DFT results

RbBiSe2 [P63/mmc], (10-13) surface
functional: r2SCAN+rVV10
remark: about 0.7 eV more on a face of like energy
surface semilocal ionisation energy: 4.55 eV
surface semilocal electron affinity: 3.16 eV